Computed values

We ran PBEsol+DMFT at 600 K, paramagnetic on RbCoS2 (C2/c) (kelvin: 600) and found that its Eg (DMFT, paramagnetic) is 0.0 eV, its DFT+DMFT mass enhancement factor is 1.7, its DMFT Sommerfeld coefficient per mole of formula units is 20.2 mJ/(mol K²), its largest screened local moment along one axis from paramagnetic DMFT is 0.7 μ_B and its largest equal-time local moment along one axis in DMFT is 1.71 μ_B.
When LaYMn2O6 (Pmc21) (double counting: following, kelvin: 600) is calculated with PBEsol+DMFT at 600 K, paramagnetic, the Eg (DMFT, paramagnetic) is 1.1 eV, the largest screened local moment along one axis from paramagnetic DMFT is 3.9 μ_B and the largest equal-time local moment along one axis in DMFT is 3.97 μ_B.
We ran PBEsol+DMFT at 600 K, paramagnetic on Sr2CrRuO6 (R-3) (double counting: following, kelvin: 600) and found that its Eg (DMFT, paramagnetic) is 1.2 eV, its largest screened local moment along one axis from paramagnetic DMFT is 2.8 μ_B and its largest equal-time local moment along one axis in DMFT is 3.03 μ_B.
When KY2NiO5 (Pnma) (double counting: following, kelvin: 600) is calculated with PBEsol+DMFT at 600 K, paramagnetic, the Eg (DMFT, paramagnetic) is 0.7 eV, the largest screened local moment along one axis from paramagnetic DMFT is 1.0 μ_B and the largest equal-time local moment along one axis in DMFT is 1.34 μ_B.